{"formula": "magnesium mercury oxide (MgHgO2)", "sg": "C2/c", "case": "(001) face, film thickness 10.7 Å", "xc": "r2SCAN-L", "surface electron affinity [eV]": 3.36}
{"formula": "Si13As9", "sg": "P2/m", "xc": "hybrid DFT (HSE06)", "calculated minimum direct band gap [eV]": 1.49}
{"formula": "Ca3BCNCl2", "sg": "Pnma", "xc": "DFT (r2SCAN)", "electron polaron coupling constant α": 2.13, "polaron binding energy E_pol (electron) [meV]": 106, "polaron-renormalized electron effective mass [m₀]": 1.0, "dimensionless Fröhlich hole–phonon coupling constant": 4.06, "stabilisation energy of the hole polaron [meV]": 205}
{"formula": "zirconium indium sulfide (Zr2InS)", "sg": "R3m", "xc": "DFT (r2SCAN)", "density of states at the Fermi level [per eV per atom]": 0.55}
{"formula": "C13H11N3O2", "sg": "P-1", "xc": "r2SCAN+rVV10", "hole effective mass at 3° from the a* axis [m₀]": 2.9, "m_h* (10° from c*) [m₀]": 4.5, "m_h* (∥ b) [m₀]": 20}
{"formula": "molybdenum telluride (MoTe2)", "sg": "P-6m2", "case": "Mo-on-Te antisite defect (MoTe), Wyckoff position 2g (0, 0, 0.24)", "xc": "hybrid DFT (HSE06)", "remark": "further charges may be stable", "ε(2+/+) − E_v [eV]": 0.15, "E_c − ε(2+/+) [eV]": 1.12, "ε(+/0) − E_v [eV]": 0.21, "E_c − ε(+/0) [eV]": 1.07, "ε(0/-) − E_v [eV]": 0.75, "E_c − ε(0/-) [eV]": 0.53}
{"formula": "Ba2Ca(BO3)2", "sg": "C2/m", "case": "(001) surface, ending in Ba over 2 O, from the bulk band edges", "xc": "hybrid DFT (HSE06)", "surface ionisation energy [eV]": 5.09}
{"formula": "erbium chloride (ErCl3)", "sg": "C2/m", "case": "electrons", "xc": "r2SCAN+SOC", "S (900 K, doping 1e+18 cm⁻³) [uV/K]": -768, "S (900 K, doping 1e+19 cm⁻³) [uV/K]": -569, "S (900 K, doping 1e+20 cm⁻³) [uV/K]": -372, "S (900 K, doping 1e+21 cm⁻³) [uV/K]": -180}
{"formula": "sodium iron sulfide (Na3FeS3)", "sg": "P21/c", "case": "for T = 300 K", "xc": "DFT (r2SCAN)", "50% thermal conductivity accumulation frequency [cm^-1]": 39, "90% thermal conductivity accumulation frequency [cm^-1]": 123}
{"formula": "amorphous Zn20Sn20O60", "case": "Sn vacancy (VSn)", "xc": "hybrid DFT (HSE06)", "remark": "this method failed its lab check; a learned potential made the glass", "standard deviation over sites of the -2/-3 transition level above the valence band edge [eV]": 0.30, "standard deviation over sites of the -3/-4 transition level above the valence band edge [eV]": 0.34, "standard deviation over sites of the -2/-4 transition level above the valence band edge [eV]": 0.23}
{"formula": "In(NO3)3", "sg": "Cc", "case": "F atom occupying an O lattice site (FO), Wyckoff position 4a at (0.04, 0.33, 0.81), chemical potentials set by the host's decomposition phases", "xc": "r2SCAN with HSE06 band edges", "charge-state +1 formation energy (E_F at the VB maximum) [eV]": -0.12, "charge-state 0 formation energy (E_F at the VB maximum) [eV]": 1.79, "charge-state -1 formation energy (E_F at the VB maximum) [eV]": 4.55}
{"formula": "Ag2NiGeSe4", "sg": "I-4", "case": "spin-unpolarized", "xc": "BLYP", "electronic density of states near the Fermi level (within about 0.4 eV) [states/eV per atom]": 0.634}
{"formula": "Mg2Ir5PtB2", "sg": "P4/mbm", "xc": "DFT (r2SCAN)", "Im ε_inter at ħω = 3 eV": 13, "Im ε_inter at ħω = 5 eV": 8.6}
{"formula": "amorphous Ge21Sn6Te38Se35", "xc": "r2SCAN+rVV10", "remark": "a learned potential made the glass; this method failed its lab check; its conductivities tend to be low", "thermal conductivity at 600 K from Allen-Feldman theory [W/mK]": 0.128}
{"formula": "C2H3AgClN", "sg": "P21/m", "case": "pressurized to 3 GPa", "xc": "HSE06+BSE", "E_b (lowest direct exciton) [eV]": 1.038, "first bright exciton energy E_X [eV]": 3.316, "refractive index at 589 nm including excitonic effects": 2.059}
{"formula": "hafnium nickel silicide (HfNiSi)", "sg": "Pnma", "case": "electrons", "xc": "r2SCAN+SOC", "remark": "The undoped crystal's own electrons and holes change the coefficient by 10 μV/K or more up to 10²¹ per cm³ at 300 K, up to 10²¹ at 600 K and up to 10²¹ at 900 K, and the second set's often at heavier doping and lower temperature too. Those values hang on the overlap, and on giving electrons and holes the same relaxation time. HSE06 gives these bands no gap", "maximum S²σ/τ at 300 K [×10¹⁰ W/(m K² s)]": 19, "maximum S²σ/τ at 600 K [×10¹⁰ W/(m K² s)]": 37, "maximum S²σ/τ at 900 K [×10¹⁰ W/(m K² s)]": 37}
{"formula": "lanthanum silver silicide (La3Ag4Si2)", "sg": "C2/m", "xc": "DFT (r2SCAN)", "average partial charge on lanthanum by Bader partitioning [e]": 1.58, "average partial charge on silver by Bader partitioning [e]": -0.71, "average partial charge on silicon by Bader partitioning [e]": -0.95}
{"formula": "copper cadmium vanadium oxide (CuCd2V2O8)", "sg": "P-1", "xc": "r2SCAN+U", "cell volume per atom [Å3/atom]": 13.1}
{"formula": "KNaBa2(BO3)2", "sg": "C2/m", "xc": "DFT (r2SCAN)", "ΔE_hull [meV/atom]": 0.0, "cohesive energy (E_coh) [eV atom⁻¹]": 5.67, "density ρ [g/cm³]": 4.33}
{"formula": "B2ClBr5", "sg": "Pm", "xc": "r2SCAN+D3(BJ)", "cell volume per atom [Å3/atom]": 30.0}
{"formula": "C6H8N4O4", "sg": "Cc", "xc": "DFT (r2SCAN)", "r²SCAN bandgap excluding SOC [eV]": 2.44}
{"formula": "Sr3HfTiO7", "sg": "I4mm", "xc": "DFT (r2SCAN)", "lattice parameter a [Å]": 4.018, "lattice parameter c [Å]": 20.58, "density ρ [g/cm³]": 6.011, "mean nearest-neighbour distance [Å]": 2.133, "shortest Ti–neighbor distance in the first coordination shell [Å]": 1.925, "largest Ti–ligand distance in the first coordination shell [Å]": 2.009}
{"formula": "barium tungsten nitride (Ba3WN4)", "sg": "Pbca", "xc": "DFT (r2SCAN)", "ΔE_hull [meV/atom]": 0.0, "cohesive energy (E_coh) [eV atom⁻¹]": 5.29, "density ρ [g/cm³]": 6.24, "ΔH_f (incl. SOC) [eV atom⁻¹]": -1.134}
{"formula": "rubidium lanthanum promethium sulfide (Rb3LaPm2S6)", "sg": "C2/m", "xc": "r2SCAN+rVV10", "a-axis hole effective mass [m₀]": 0.79, "m_h* (∥ b) [m₀]": 0.79, "out-of-plane hole effective mass (⊥ ab) [m₀]": 4.0}
{"formula": "Pu2Rh3Si", "sg": "R-3m", "xc": "DFT (r2SCAN)", "density of states at the Fermi level [per eV per atom]": 0.75}
{"formula": "SrInSi", "sg": "P63/mmc", "xc": "DFT (r2SCAN)", "Im ε_inter at ħω = 0.5 eV": 4.5, "Im ε_inter at ħω = 0.75 eV": 22, "Im ε_inter at ħω = 1 eV": 13, "Im ε_inter at ħω = 1.25 eV": 12, "Im ε_inter at ħω = 1.5 eV": 9.9, "Im ε_inter at ħω = 2 eV": 13}
{"formula": "In3WO6", "sg": "P-1", "xc": "DFT (r2SCAN)", "formation enthalpy [eV atom⁻¹]": -1.84}
{"formula": "ScPd2Zn3 intermetallic", "sg": "P6/mmm", "xc": "DFT (r2SCAN)", "worst-axis ρ_0λ [×10⁻¹⁶ Ω m²]": 11.1}
{"formula": "indium gallium aluminum oxide (InGaAl2O6)", "sg": "C2/c", "case": "electrons", "xc": "HSE06+SOC", "S (900 K, doping 1e+18 cm⁻³) [uV/K]": -507, "S (900 K, doping 1e+19 cm⁻³) [uV/K]": -311, "S (900 K, doping 1e+20 cm⁻³) [uV/K]": -135}
{"formula": "cesium phosphide (Cs2P3)", "sg": "Fmmm", "case": "(001) face, terminated by half a plane of Cs, with P beneath", "xc": "r2SCAN+rVV10", "remark": "The ionisation energy lies outside the usual range, so it may be wrong", "E_surf [J/m^2]": 0.32}
{"formula": "tantalum tin sulfide (TaSn3S8)", "sg": "P-3m1", "xc": "rev-vdW-DF2", "electronic density of states near the Fermi level (within about 0.4 eV) [states/eV per atom]": 0.198}
{"formula": "SnSe0.9S0.1", "sg": "Pnma", "case": "random alloy", "xc": "r2SCAN+rVV10", "cell volume per atom [Å3/atom]": 27.0}